Crystal; Symmetry; Method; Result
Tl2Cs3Cl9; R-3c; r2SCAN+rVV10; "mean Bader charge on cesium atoms 0.88 e; mean Bader charge on thallium atoms 1.37 e; mean Bader charge on chlorine atoms -0.60 e"
MoZrO4; C2/m; r2SCAN+U; "mean Bader charge on zirconium atoms 2.71 e; mean Bader charge on molybdenum atoms 2.40 e; mean Bader charge on oxygen atoms -1.28 e"
C16H18CuN4O12; P-1; r2SCAN+rVV10; "mean Bader charge on nitrogen atoms -1.36 e; mean Bader charge on hydrogen atoms 0.39 e; mean Bader charge on copper atoms 1.26 e; mean Bader charge on carbon atoms 0.76 e; mean Bader charge on oxygen atoms -1.24 e"
Sn2Pd6As; P-62m; DFT-r2SCAN; "mean Bader charge on palladium atoms -0.25 e; mean Bader charge on tin atoms 0.71 e; mean Bader charge on arsenic atoms 0.09 e"